First-principles data

Calculations on Ag2Al2Te3Se (C2, no. 5) with r2SCAN+rVV10 and r2SCAN (remark: signs depend on the cell's orientation) yield a piezoelectric polarisation per unit strain, e34 of 0.10 C m⁻² and a piezoelectric polarisation per unit strain, e36 of 0.11 C m⁻².

With r2SCAN+rVV10 and r2SCAN, we obtain for C8H20BNaO4 (P2_12_12, no. 18) (remark: signs depend on the cell's orientation) a piezoelectric polarisation per unit strain, e14 of 0.08 C m⁻², a piezoelectric polarisation per unit strain, e25 of 0.01 C m⁻² and a piezoelectric polarisation per unit strain, e36 of 0.01 C m⁻².

Calculations on La6MnSn2S14 (P3) with r2SCAN and PBEsol+U (remark: signs depend on the cell's orientation) yield a piezoelectric polarisation per unit strain, e11 of -0.02 C m⁻², a piezoelectric polarisation per unit strain, e14 of 0.00 C m⁻², a piezoelectric polarisation per unit strain, e15 of -0.09 C m⁻², a piezoelectric polarisation per unit strain, e22 of 0.02 C m⁻², a piezoelectric polarisation per unit strain, e31 of -0.46 C m⁻² and a piezoelectric polarisation per unit strain, e33 of 1.37 C m⁻².

Calculations on GeSiS4 (I-4, no. 82) with r2SCAN (remark: signs depend on the cell's orientation) yield a piezoelectric polarisation per unit strain, e14 of 0.01 C m⁻², a piezoelectric polarisation per unit strain, e15 of 0.01 C m⁻², a piezoelectric polarisation per unit strain, e31 of -0.01 C m⁻² and a piezoelectric polarisation per unit strain, e36 of 0.15 C m⁻².

Calculations on the sodium platinum selenide NaPt2Se3 (P6_3mc, no. 186) with r2SCAN (remark: signs depend on the cell's orientation) yield a piezoelectric polarisation per unit strain, e15 of -0.06 C m⁻², a piezoelectric polarisation per unit strain, e31 of 0.02 C m⁻² and a piezoelectric polarisation per unit strain, e33 of 0.03 C m⁻².

Calculations on the cadmium zinc telluride CdZnTe2 (Cm, no. 8) with r2SCAN+rVV10 and r2SCAN (remark: signs depend on the cell's orientation) yield a piezoelectric polarisation per unit strain, e31 of 0.00 C m⁻², a piezoelectric polarisation per unit strain, e32 of -0.03 C m⁻², a piezoelectric polarisation per unit strain, e33 of 0.01 C m⁻² and a piezoelectric polarisation per unit strain, e35 of -0.03 C m⁻².

With r2SCAN, we obtain for La4As2O4S5 (P1, no. 1) (remark: signs depend on the cell's orientation) a piezoelectric polarisation per unit strain, e31 of 0.11 C m⁻², a piezoelectric polarisation per unit strain, e32 of -0.08 C m⁻², a piezoelectric polarisation per unit strain, e33 of -0.11 C m⁻², a piezoelectric polarisation per unit strain, e34 of -0.34 C m⁻², a piezoelectric polarisation per unit strain, e35 of 0.33 C m⁻² and a piezoelectric polarisation per unit strain, e36 of -0.16 C m⁻².

With r2SCAN, we obtain for Mg2InPN4 (Pmn21) (remark: signs depend on the cell's orientation) a piezoelectric polarisation per unit strain, e15 of 0.44 C m⁻², a piezoelectric polarisation per unit strain, e24 of 0.43 C m⁻², a piezoelectric polarisation per unit strain, e31 of 0.58 C m⁻², a piezoelectric polarisation per unit strain, e32 of 0.66 C m⁻² and a piezoelectric polarisation per unit strain, e33 of -1.23 C m⁻².